DFT results

## Zr$_2$TiIn [P4/mmm]
GGA-PBE results
heat of formation: -0.19 eV per atom

## CaPd$_2$In [Fm$\bar{3}$m]
r²SCAN results
heat of formation: -0.69 eV per atom

## lithium cobalt phosphate [Cc]
r2SCAN+U results
heat of formation: -2.27 eV per atom

## bct-boron nitride
r2SCAN+D4 results
heat of formation: -1.26 eV per atom
experiment: BN (hexagonal, P63/mmc): formation enthalpy = -254.4 kJ/mol (298 K)

## ThRhSi [P$\bar{6}$m2]
r²SCAN results
heat of formation: -1.01 eV per atom

## silver copper sulfide [Cmcm]
PET-OMAD-S (machine-learned potential) results
heat of formation: -0.10 eV per atom

## Ag2PdCl6 [P-31m]
r2SCAN+rVV10 results
heat of formation: -0.66 eV per atom

## Ti4CN2 [I4/mmm]
PET-MAD-S 1.6 (machine-learned potential) results
heat of formation: -1.56 eV per atom

## CdSi$_2$As$_2$ [I4$_1$/amd]
r²SCAN results
heat of formation: -0.08 eV per atom

## Sr2CuO3 [Immm]
r2SCAN+rVV10 results
heat of formation: -2.38 eV per atom

## AgO2 [P42/mnm]
r²SCAN results
heat of formation: 0.27 eV per atom

## Li$_3$NiMn$_2$F$_{12}$ [I4$_1$md]
r2SCAN+U results
heat of formation: -2.79 eV per atom

## Ba$_2$TiTeO$_6$ [Fm$\bar{3}$m]
HSE results
heat of formation: -2.42 eV per atom

## BaNi2Ga2 [Cmcm]
r2SCAN+rVV10 results
heat of formation: -0.35 eV per atom

## LaRhGa$_3$ [I4mm]
PET-OMat-S (machine-learned potential) results
heat of formation: -0.70 eV per atom

## orthorhombic bismuth chromite
r2SCAN+U results
heat of formation: -1.85 eV per atom

## KGaAs [P$\bar{6}$m2]
r²SCAN results
heat of formation: -0.32 eV per atom

## K$_2$SrTa$_2$O$_7$ [I4/mmm]
GGA-PBE results
heat of formation: -2.74 eV per atom

## Hf2GeO6 [P-3m1]
AM05 results
remark: doubtful: it includes the strain energy of another functional's geometry
heat of formation: -2.66 eV per atom

## CuPt-ordered In$_{0.5}$Ga$_{0.5}$P
DFT-LDA results
remark: doubtful: it includes the strain energy of another functional's geometry
heat of formation: -0.28 eV per atom

## PdSeS [P2$_1$/c]
r2SCAN+rVV10 results
heat of formation: -0.31 eV per atom

## LiSiON [P3m1]
r²SCAN results
heat of formation: -1.94 eV per atom

## RbYTe$_2$ [R$\bar{3}$m]
r²SCAN results
remark: doubtful: it includes the strain energy of another functional's geometry
heat of formation: -1.67 eV per atom

## Ca$_2$Cu$_2$I [P6$_3$/mmc]
r²SCAN results
heat of formation: -0.65 eV per atom